| compound | symmetry | theory | result |
|---|---|---|---|
| orthorhombic LiEuScTe$_3$ | Cmcm | r2SCAN+rVV10 | unit cell volume (Z = 4) 661.0 Å³ |
| hexagonal KScMo$_3$O$_8$ | P6$_3$mc | r2SCAN+U | conventional cell volume (26 atoms) 410.5 Å³; volume per atom 15.79 Å³ |